Calculations on Mg2Mn3VS8 (space group #12) with r²SCAN yield an electric field gradient Vzz at Mg of -0.54 ×10²¹ V/m², a η of the EFG at Mg of 0.82, a magnitude of the Mg quadrupole coupling constant of 2.62 MHz, a highest-frequency Mg NQR line of 0.714 MHz, an electric field gradient Vzz at V of -5.78 ×10²¹ V/m² and a η of the EFG at V of 0.63. With r²SCAN, we obtain for Hf2CoRu5B2 (space group #127) an electric field gradient Vzz at Hf of -8.47 ×10²¹ V/m², a η of the EFG at Hf of 0.45, a magnitude of the Hf quadrupole coupling constant of 690 MHz, a highest-frequency Hf NQR line of 145 MHz, an electric field gradient Vzz at Co of 1.86 ×10²¹ V/m² and a η of the EFG at Co of 0.00. Calculations on PdAu6Al2 (space group C2/m) with r²SCAN yield an electric field gradient Vzz at Pd of -4.44 ×10²¹ V/m², a η of the EFG at Pd of 0.38, a magnitude of the Pd quadrupole coupling constant of 70.8 MHz, a highest-frequency Pd NQR line of 20.7 MHz, an electric field gradient Vzz at Al of 1.28 ×10²¹ V/m² and a η of the EFG at Al of 0.77. Calculations on LaYAs2 (space group R-3m) with r2SCAN+rVV10 yield an electric field gradient Vzz at La of 0.07 ×10²¹ V/m², a η of the EFG at La of 0.00, a magnitude of the La quadrupole coupling constant of 0.374 MHz, a highest-frequency La NQR line of 0.080 MHz, an electric field gradient Vzz at Y of -0.09 ×10²¹ V/m² and a η of the EFG at Y of 0.00. Calculations on BaCo3V2O8(OH)2 (space group #166) with r2SCAN+U yield an electric field gradient Vzz at Ba of -17.4 ×10²¹ V/m², a η of the EFG at Ba of 0.00, a magnitude of the Ba quadrupole coupling constant of 99.2 MHz, a highest-frequency Ba NQR line of 49.6 MHz, an electric field gradient Vzz at Co of 9.94 ×10²¹ V/m² and a η of the EFG at Co of 0.31. With r²SCAN, we obtain for ScNb2Ga4 (space group #139) an electric field gradient Vzz at Sc of 3.52 ×10²¹ V/m², a η of the EFG at Sc of 0.00, a magnitude of the Sc quadrupole coupling constant of 18.7 MHz, a highest-frequency Sc NQR line of 4.01 MHz, an electric field gradient Vzz at Nb of -9.53 ×10²¹ V/m² and a η of the EFG at Nb of 0.00. With r2SCAN+rVV10, we obtain for InSb2S4I (space group #12) an electric field gradient Vzz at In of -4.12 ×10²¹ V/m², a η of the EFG at In of 0.65, a magnitude of the In quadrupole coupling constant of 76.8 MHz, a highest-frequency In NQR line of 12.4 MHz, an electric field gradient Vzz at Sb of -14.5 ×10²¹ V/m² and a η of the EFG at Sb of 0.49. Calculations on LaYbAl3O7 (space group P21) with r²SCAN yield an electric field gradient Vzz at La of -17.4 ×10²¹ V/m², a η of the EFG at La of 0.27, a magnitude of the La quadrupole coupling constant of 86.7 MHz and a highest-frequency La NQR line of 18.4 MHz. With r²SCAN, we obtain for LiPbYS3 (space group C2/m) an electric field gradient Vzz at Li of -0.095 ×10²¹ V/m², a η of the EFG at Li of 0.30, a magnitude of the Li quadrupole coupling constant of 0.092 MHz, a highest-frequency Li NQR line of 0.047 MHz, an electric field gradient Vzz at Pb of 15.2 ×10²¹ V/m² and a η of the EFG at Pb of 0.11. With r²SCAN, we obtain for NdCo9Si4 (space group #140) an electric field gradient Vzz at Si of -1.91 ×10²¹ V/m² and a η of the EFG at Si of 0.53. Calculations on RbAgCl2 (space group #63) with r2SCAN+rVV10 yield an electric field gradient Vzz at Rb of 1.84 ×10²¹ V/m², a η of the EFG at Rb of 0.92, a magnitude of the Rb quadrupole coupling constant of 5.93 MHz, a highest-frequency Rb NQR line of 3.36 MHz, an electric field gradient Vzz at Ag of 4.94 ×10²¹ V/m² and a η of the EFG at Ag of 0.42. Calculations on V3CrAl (space group #12) with r²SCAN yield an electric field gradient Vzz at Cr of -1.88 ×10²¹ V/m², a η of the EFG at Cr of 0.65, a magnitude of the Cr quadrupole coupling constant of 6.80 MHz, a highest-frequency Cr NQR line of 3.63 MHz, an electric field gradient Vzz at Al of 1.49 ×10²¹ V/m² and a η of the EFG at Al of 0.38. Calculations on Cs2TcBrCl5 (space group #107) with r2SCAN+rVV10 yield an electric field gradient Vzz at Cs of -1.04 ×10²¹ V/m², a η of the EFG at Cs of 0.28, a magnitude of the Cs quadrupole coupling constant of 0.086 MHz, a highest-frequency Cs NQR line of 0.018 MHz, an electric field gradient Vzz at Tc of 0.98 ×10²¹ V/m² and a η of the EFG at Tc of 0.00. Calculations on Sr2Rh2Br (space group #194) with r2SCAN+rVV10 yield an electric field gradient Vzz at Br of -0.12 ×10²¹ V/m², a η of the EFG at Br of 0.00, a magnitude of the Br quadrupole coupling constant of 0.861 MHz and a highest-frequency Br NQR line of 0.430 MHz. With r²SCAN, we obtain for Pd2AuTe3 (space group P-3m1) an electric field gradient Vzz at Te of 19.5 ×10²¹ V/m² and a η of the EFG at Te of 0.48. With r²SCAN, we obtain for Pd8CuSi2 (space group #71) an electric field gradient Vzz at Cu of 1.14 ×10²¹ V/m², a η of the EFG at Cu of 0.47, a magnitude of the Cu quadrupole coupling constant of 6.04 MHz, a highest-frequency Cu NQR line of 3.13 MHz, an electric field gradient Vzz at Si of 1.05 ×10²¹ V/m² and a η of the EFG at Si of 0.30.